- CsSnSe3 (cesium tin selenide) (space group No. 2), at 300 K: r²SCAN+rVV10 Λ_median of heat-carrying phonons 14 nm, thermal-conductivity-weighted median phonon group velocity 1.4 km/s, thermal-conductivity-weighted median phonon lifetime 8.6 ps
- Cr2P4O13 (chromium(III) tetraphosphate) (space group No. 14), at 600 K: r²SCAN+U Λ_median of heat-carrying phonons 10 nm, thermal-conductivity-weighted median phonon group velocity 3.6 km/s, thermal-conductivity-weighted median phonon lifetime 2.9 ps
- DyMoB4 (space group Pbam), at 300 K: DFT-r2SCAN Λ_median of heat-carrying phonons 260 nm, thermal-conductivity-weighted median phonon group velocity 4.4 km/s, thermal-conductivity-weighted median phonon lifetime 59 ps
- double perovskite Ba2CaTeO6, at 300 K: DFT-r2SCAN Λ_median of heat-carrying phonons 8.0 nm, thermal-conductivity-weighted median phonon group velocity 2.8 km/s, thermal-conductivity-weighted median phonon lifetime 3.1 ps
- ordered BaTe0.75S0.25 (space group No. 47), at 300 K: r²SCAN+rVV10 Λ_median of heat-carrying phonons 14 nm, thermal-conductivity-weighted median phonon group velocity 1.6 km/s, thermal-conductivity-weighted median phonon lifetime 8.1 ps
- ScBr3 (scandium bromide) (space group No. 148), at 600 K: r²SCAN+rVV10 Λ_median of heat-carrying phonons 7.1 nm, thermal-conductivity-weighted median phonon group velocity 1.6 km/s, thermal-conductivity-weighted median phonon lifetime 4.1 ps
- CsVS2 (space group C2/c), at 300 K: r²SCAN+rVV10 Λ_median of heat-carrying phonons 9.4 nm, thermal-conductivity-weighted median phonon group velocity 2.1 km/s, thermal-conductivity-weighted median phonon lifetime 3.6 ps
- PtGeS4 (space group No. 12), at 600 K: r²SCAN+rVV10 Λ_median of heat-carrying phonons 42 nm, thermal-conductivity-weighted median phonon group velocity 3.2 km/s, thermal-conductivity-weighted median phonon lifetime 11 ps